Task: estimate the r2SCAN result for copper(III) fluoride [I4/mcm].
Answer: volume of the conventional unit cell (16 atoms) 196.5 Å³ and volume per atom 12.28 Å³